DFT results

Tl2AgUBr8 (P2/m) | r2SCAN+U | V_zz(Tl) 12.7 ×10²¹ V/m² | η_Q(Tl) 0.12 | V_zz(Ag) -14.8 ×10²¹ V/m² | η_Q(Ag) 0.15
Rb2FeF5 (Pnma), T = 300 K | r2SCAN+U | grain-interior phonon thermal conductivity parallel to a at 100 nm grain size 0.68 W m-1 K-1 | b-axis κ_ph within one 100 nm crystallite 1.1 W m-1 K-1 | grain-interior phonon thermal conductivity parallel to c at 100 nm grain size 0.57 W m-1 K-1
NiCu5Ga2 (P4/mmm) | r2SCAN | reflectivity at 450 nm 55 % | reflectivity at 550 nm 62 % | reflectivity at 633 nm 73 % | reflectivity at 650 nm 74 %
Sr2NbN3 (C2/c), N vacancy, site 8f at 0.17 0.34 0.37 | r2SCAN with HSE06 band edges (remark: further charges may be stable) | emission FWHM at 300 K for electron capture in charge state +2 0.41 eV